DFT results

| Compound | Symmetry | Method | Result |
|---|---|---|---|
| Sr4Fe3MoO12 | P4/mmm, No. 123 | r2SCAN+U | field gradient Vzz (Sr) -1.78 ×10²¹ V/m²; field gradient's asymmetry (Sr) 0.17; quadrupole coupling size (Sr) 13.1 MHz; highest NQR line (Sr) 2.18 MHz; field gradient Vzz (Mo) -0.95 ×10²¹ V/m²; field gradient's asymmetry (Mo) 0.00 |
| ordered ZnGe0.5Si0.5As2 | I-4, No. 82 | r2SCAN | field gradient Vzz (As) -16.1 ×10²¹ V/m²; field gradient's asymmetry (As) 0.82; quadrupole coupling size (As) 121 MHz; highest NQR line (As) 67.1 MHz |
| Sr2Ga | Cmcm | r2SCAN | field gradient Vzz (Ga) 3.62 ×10²¹ V/m²; field gradient's asymmetry (Ga) 0.34; quadrupole coupling size (Ga) 14.9 MHz; highest NQR line (Ga) 7.62 MHz |
| Zr4RhPd3 | Pm, No. 6 | r2SCAN | field gradient Vzz (Rh) 6.88 ×10²¹ V/m²; field gradient's asymmetry (Rh) 0.26 |
| Mg3ZrPt4 | P4/mmm, No. 123 | r2SCAN | field gradient Vzz (Zr) -3.86 ×10²¹ V/m²; field gradient's asymmetry (Zr) 0.00; quadrupole coupling size (Zr) 16.4 MHz; highest NQR line (Zr) 4.93 MHz |
| SrRhO2 | Cmcm, No. 63 | r2SCAN | field gradient Vzz (O) -7.77 ×10²¹ V/m²; field gradient's asymmetry (O) 0.27; quadrupole coupling size (O) 4.81 MHz; highest NQR line (O) 1.42 MHz |
| Y3CoC4 | P-1, No. 2 | r2SCAN | field gradient Vzz (Co) -4.01 ×10²¹ V/m²; field gradient's asymmetry (Co) 0.54; quadrupole coupling size (Co) 40.7 MHz; highest NQR line (Co) 8.46 MHz |
| FeAlF6 | P-31c, No. 163 | r2SCAN+U | field gradient Vzz (F) 11.1 ×10²¹ V/m²; field gradient's asymmetry (F) 0.30 |
| ZrNi2Cu | Pmmn, No. 59 | r2SCAN | field gradient Vzz (Zr) 2.47 ×10²¹ V/m²; field gradient's asymmetry (Zr) 0.11; quadrupole coupling size (Zr) 10.5 MHz; highest NQR line (Zr) 3.14 MHz; field gradient Vzz (Ni) -0.89 ×10²¹ V/m²; field gradient's asymmetry (Ni) 0.29 |
| TiAl | Pmma, No. 51 | r2SCAN | field gradient Vzz (Ti) -2.46 ×10²¹ V/m²; field gradient's asymmetry (Ti) 0.09; quadrupole coupling size (Ti) 14.7 MHz; highest NQR line (Ti) 3.15 MHz; field gradient Vzz (Al) -1.31 ×10²¹ V/m²; field gradient's asymmetry (Al) 0.58 |
| Ca2Co2CP2 | C2/m | r2SCAN | field gradient Vzz (Ca) -1.13 ×10²¹ V/m²; field gradient's asymmetry (Ca) 0.99; quadrupole coupling size (Ca) 1.12 MHz; highest NQR line (Ca) 0.214 MHz; field gradient Vzz (Co) 3.20 ×10²¹ V/m²; field gradient's asymmetry (Co) 0.03 |
| Zr4RuRh3 | P4/mmm, No. 123 | r2SCAN | field gradient Vzz (Ru) 1.06 ×10²¹ V/m²; field gradient's asymmetry (Ru) 0.00; quadrupole coupling size (Ru) 11.8 MHz; highest NQR line (Ru) 3.55 MHz |